| crystal | space group | method | result |
|---|---|---|---|
| Ga3BN2P2 | P-4m2 | HSE06 hybrid DFT | elastic stiffness coefficient c33 242.7 GPa; elastic stiffness coefficient c44 129.0 GPa; ν_VRH 0.229; Vickers hardness HV from an empirical formula 15.21 GPa; polycrystalline longitudinal sound velocity 7.728 km/s; shear sound speed (polycrystalline) 4.581 km/s |
| TiSnS4 | I-4 | mBEEF | heat of formation -0.79 eV/atom |